Simulation summary

Within LDA, ordered Ta0.5Nb1.5AsBi in Pmm2 is found to have a volume of the unit cell of 157.0 Å³ and a number of atoms in the cell of 8. LaScTe3 in P3m1 was studied in PET-MAD-S 1.6+D3(BJ) (machine-learned potential), where its volume of the unit cell equals 195.1 Å³ and its number of atoms in the cell equals 5. Within GGA-PBE, Cs2Se5 in P212121 is found to have a volume of the unit cell (Z = 4) of 1124 Å³. Within WC, YPd2Sn in Fm-3m is found to have a volume of the unit cell of 303.0 Å³ and a number of atoms in the cell of 16. Within GGA-PBEsol, Ag2ClI in R-3m is found to have a volume of the unit cell (hexagonal axes) of 289.3 Å³ and a number of formula units Z of 3. Within SevenNet-l3i5 (machine-learned potential), GeO6Ti2 in C222 is found to have a volume of the unit cell of 346.0 Å³ and a number of formula units Z of 2. Within LDA, Cd6S2SeTe3 in Cm is found to have a volume of the unit cell (Z = 2) of 692.6 Å³. NaSr2RbCl6 (sodium strontium rubidium chloride) in R3 was studied in vdW-DF2, where its volume of the unit cell (hexagonal axes) equals 996.4 Å³, its number of formula units Z equals 3 and its volume per atom equals 33.21 Å³.